Calculated properties

We ran r²SCAN on NiMnZr8 (C2/m) (uniaxial strain ε = -0.75% along [010]) and found that its longest Mn–X distance (X = first-shell neighbor) is 2.828 angstrom and its average strain perpendicular to the loading direction is 0.236 %.